DFT results

When AgAl3As2Se2 (P-4m2) is calculated with PET-OMat-S (machine-learned potential), the cell volume V (8 atoms) is 195.7 Å³.